DFT results

We ran HSE06+SOC on D024 HfPd3 [P63/mmc] and found that its σ/τ (undoped, 300 K) is 180 ×10¹⁸ per Ω m s, its σ/τ (undoped, 600 K) is 180 ×10¹⁸ per Ω m s and its σ/τ (undoped, 900 K) is 180 ×10¹⁸ per Ω m s.
We ran HSE06+SOC on half-Heusler YPdSb [F-43m] and found that its σ/τ (undoped, 300 K) is 0.0061 ×10¹⁸ per Ω m s, its σ/τ (undoped, 600 K) is 0.39 ×10¹⁸ per Ω m s and its σ/τ (undoped, 900 K) is 1.9 ×10¹⁸ per Ω m s.
When monoclinic bismuth sulfide [C2/m] is calculated with HSE06+SOC, the undoped electrical conductivity over relaxation time along the third principal axis at 300 K is 8.5e-06 ×10¹⁸ per Ω m s, the undoped electrical conductivity over relaxation time along the third principal axis at 600 K is 0.0085 ×10¹⁸ per Ω m s and the undoped electrical conductivity over relaxation time along the third principal axis at 900 K is 0.097 ×10¹⁸ per Ω m s.
We ran HSE06+SOC on BaAg2SnSe2S2 [C2] and found that its σ/τ (undoped, 600 K) is 5.8e-05 ×10¹⁸ per Ω m s and its σ/τ (undoped, 900 K) is 0.0037 ×10¹⁸ per Ω m s.
When orthorhombic Ag₂BO₂F [Cmcm] is calculated with r²SCAN+SOC, the σ/τ (undoped, 900 K) is 0.00078 ×10¹⁸ per Ω m s.
When Ba7Pd(BO3)6 [R-3] is calculated with r²SCAN+SOC (remark: The holes are so heavy that they may hop rather than move in bands, which the calculation assumes), the undoped electrical conductivity over relaxation time along the a axis at 900 K is 1.9e-05 ×10¹⁸ per Ω m s and the σc/τ (undoped, 900 K) is 2.7e-05 ×10¹⁸ per Ω m s.
We ran r²SCAN+SOC on NiHf2S4 [Cm] (remark: The undoped crystal's own electrons and holes change the coefficient by 10 μV/K or more up to 10¹⁸ per cm³ at 300 K, up to 10¹⁹ at 600 K and up to 10²⁰ at 900 K, and the second set's often at heavier doping and lower temperature too. Those values, of which some even have their sign reversed, hang on the gap, and on giving electrons and holes the same relaxation time. r2SCAN usually makes a gap too narrow. HSE06 gives these bands a gap of 0.88 eV) and found that its σ/τ (undoped, best-conducting axis, 300 K) is 0.015 ×10¹⁸ per Ω m s, its σ/τ (undoped, best-conducting axis, 600 K) is 0.59 ×10¹⁸ per Ω m s, its σ/τ (undoped, best-conducting axis, 900 K) is 2.4 ×10¹⁸ per Ω m s, its undoped σ/τ along the second-best conducting axis at 300 K is 0.013 ×10¹⁸ per Ω m s, its undoped σ/τ along the second-best conducting axis at 600 K is 0.50 ×10¹⁸ per Ω m s and its undoped σ/τ along the second-best conducting axis at 900 K is 2.1 ×10¹⁸ per Ω m s.
We ran r²SCAN+SOC on rhombohedral BiSb₃Te₆ [R3m] (remark: The undoped crystal's own electrons and holes change the coefficient by 10 μV/K or more up to 10¹⁹ per cm³ at 300 K, up to 10¹⁹ at 600 K and up to 10²⁰ at 900 K, and the second set's often at heavier doping and lower temperature too. Those values hang on the gap, and on giving electrons and holes the same relaxation time. r2SCAN usually makes a gap too narrow. HSE06 gives these bands a gap of 0.13 eV) and found that its σ/τ (undoped, 300 K) is 0.42 ×10¹⁸ per Ω m s, its σ/τ (undoped, 600 K) is 2.5 ×10¹⁸ per Ω m s and its σ/τ (undoped, 900 K) is 5.3 ×10¹⁸ per Ω m s.
When monoclinic Li₂NiO₃ [C2/m] is calculated with r²SCAN+U+SOC, the σ/τ (undoped, best-conducting axis, 900 K) is 0.00086 ×10¹⁸ per Ω m s, the undoped σ/τ along the second-best conducting axis at 900 K is 0.00040 ×10¹⁸ per Ω m s and the undoped electrical conductivity over relaxation time along the third principal axis at 900 K is 0.00030 ×10¹⁸ per Ω m s.
When Si2Se [Cmcm] is calculated with r²SCAN+SOC (remark: The undoped crystal's own electrons and holes change the coefficient by 10 μV/K or more up to 10¹⁹ per cm³ at 300 K, up to 10²⁰ at 600 K and up to 10²⁰ at 900 K, and the second set's often at heavier doping and lower temperature too. Those values, of which some even have their sign reversed, hang on the gap, and on giving electrons and holes the same relaxation time. r2SCAN usually makes a gap too narrow. HSE06 gives these bands a gap of 0.50 eV), the undoped electrical conductivity over relaxation time along the a axis at 300 K is 1.3 ×10¹⁸ per Ω m s, the undoped electrical conductivity over relaxation time along the a axis at 600 K is 6.1 ×10¹⁸ per Ω m s, the undoped electrical conductivity over relaxation time along the a axis at 900 K is 12 ×10¹⁸ per Ω m s, the intrinsic electrical conductivity in the b direction divided by the relaxation time at 300 K is 0.19 ×10¹⁸ per Ω m s, the intrinsic electrical conductivity in the b direction divided by the relaxation time at 600 K is 0.80 ×10¹⁸ per Ω m s and the intrinsic electrical conductivity in the b direction divided by the relaxation time at 900 K is 1.5 ×10¹⁸ per Ω m s.
We ran HSE06+SOC on tetragonal SrIr₂Ge₂ [I4/mmm] and found that its σ/τ (undoped, 300 K) is 380 ×10¹⁸ per Ω m s, its σ/τ (undoped, 600 K) is 380 ×10¹⁸ per Ω m s and its σ/τ (undoped, 900 K) is 380 ×10¹⁸ per Ω m s.
When monoclinic SrBiO₃ [C2/m] is calculated with r²SCAN+SOC (remark: The undoped crystal's own electrons and holes change the coefficient by 10 μV/K or more up to 10¹⁸ per cm³ at 600 K and up to 10¹⁹ at 900 K, and the second set's often at heavier doping and lower temperature too. Those values, of which some even have their sign reversed, hang on the gap, and on giving electrons and holes the same relaxation time. r2SCAN usually makes a gap too narrow. HSE06 gives these bands a gap of 0.97 eV), the σ/τ (undoped, best-conducting axis, 300 K) is 0.00011 ×10¹⁸ per Ω m s, the σ/τ (undoped, best-conducting axis, 600 K) is 0.063 ×10¹⁸ per Ω m s, the σ/τ (undoped, best-conducting axis, 900 K) is 0.63 ×10¹⁸ per Ω m s, the undoped σ/τ along the second-best conducting axis at 300 K is 7.4e-05 ×10¹⁸ per Ω m s, the undoped σ/τ along the second-best conducting axis at 600 K is 0.042 ×10¹⁸ per Ω m s and the undoped σ/τ along the second-best conducting axis at 900 K is 0.45 ×10¹⁸ per Ω m s.